MgB2C2 (Pnnm), electrons / HSE06 + SOC / Seebeck coefficient at 900 K and a carrier concentration of 1e+18 cm⁻³: -749 μV/K / Seebeck coefficient at 900 K and a carrier concentration of 1e+19 cm⁻³: -551 μV/K / Seebeck coefficient at 900 K and a carrier concentration of 1e+20 cm⁻³: -356 μV/K / Seebeck coefficient at 900 K and a carrier concentration of 1e+21 cm⁻³: -182 μV/K